First-principles data

TaCrB2 (Amm2)
functional: r²SCAN
nearest-neighbour B–B distance: 1.80 Å
NN Cr–B separation: 2.26 Å
NN Ta–B separation: 2.32 Å

Sr2CoPdO6 (P-1)
functional: r²SCAN+U
modulus of rigidity (G): 45.4 GPa
elastic modulus: 121 GPa
Poisson coefficient: 0.33
mass per unit volume: 5.87 g/cm³
K: 117 GPa
universal anisotropy factor A_U: 0.62

SbSBr (antimony sulfide bromide) (Pnma)
functional: r²SCAN+rVV10
number of 5s electrons per antimony atom in filled states: 1.9
barycentre of the filled part of the Sb 5s band referenced to the valence band edge E_v: -7.71 eV
number of 5p electrons per antimony atom in filled states: 2.3
number of 3p electrons per sulfur atom in filled states: 4.5
barycentre of the filled part of the S 3p band referenced to the valence band edge E_v: -2.52 eV
number of 4p electrons per bromine atom in filled states: 5.4

Ba5Pt2O9 (P321), Y on Ba's site, site 2d at 1/3 2/3 0.25
functional: HSE06
remark: further charges may be stable
trap level E_t − E_v (+1/-1): 2.28 eV
trap depth E_c − E_t (+1/-1): 1.39 eV